compound & symmetry & case & theory & remark & result \\
\hline
Nb$_{3}$O$_{8}$ & Pmma & - & hybrid DFT (HSE06) & - & computed E$_{g}$ (one spin channel) 3.52 eV \\
LaY2TaO7 & Cmcm & electrons & r2SCAN+SOC & - & maximum S²σ/τ at 300 K 11 ×10¹⁰ W/(m K² s); maximum S²σ/τ at 600 K 19 ×10¹⁰ W/(m K² s); maximum S²σ/τ at 900 K 23 ×10¹⁰ W/(m K² s) \\
GaTeSiAs & - & sheet, bilayer, 180° twist, Te on top of As & rev-vdW-DF2 & doubtful & E$_{vac}$ − E$_{CBM}$ 4.77 eV \\
ZrCoZn$_{5}$ & P4/mmm & - & hybrid DFT (HSE06) & - & computed energy gap 0.00 eV \\
RbNa$_{2}$AgO$_{2}$ & Pnnm & - & DFT (r2SCAN) & - & distance between the nearest silver and oxygen atoms 2.02 Å; distance between the nearest sodium and oxygen atoms 2.25 Å; distance between the nearest rubidium and oxygen atoms 2.97 Å \\
La3BO3N2 & Pnma & - & DFT (r2SCAN) & - & square root of the per-axis mean-square displacement (MSD) of La at 298 K 0.070 Å; square root of the per-axis mean-square displacement (MSD) of B at 298 K 0.071 Å; square root of the per-axis mean-square displacement (MSD) of O at 298 K 0.094 Å; square root of the per-axis mean-square displacement (MSD) of N at 298 K 0.086 Å \\
LaAg$_{6}$Ga$_{2}$ & P4/mmm & - & DFT (r2SCAN) & - & single-crystal elastic constant C11 118 GPa; single-crystal elastic constant C12 59.9 GPa; single-crystal elastic constant C13 84.9 GPa; single-crystal elastic constant C33 105 GPa; single-crystal elastic constant C44 47.6 GPa; single-crystal elastic constant C66 21.7 GPa \\
BiCuSe2 & Pnma & - & r2SCAN+SOC & The undoped crystal's own electrons and holes change the coefficient by 10 μV/K or more up to 10¹⁹ per cm³ at 600 K and up to 10²⁰ at 900 K, and the second set's often at heavier doping and lower temperature too. Those values, of which some even have their sign reversed, hang on the gap, and on giving electrons and holes the same relaxation time. r2SCAN usually makes a gap too narrow & equilibrium electron-hole pair density of the undoped crystal at 300 K 4.3e+16 cm^-3; equilibrium electron-hole pair density of the undoped crystal at 600 K 6e+18 cm^-3; equilibrium electron-hole pair density of the undoped crystal at 900 K 4.1e+19 cm^-3 \\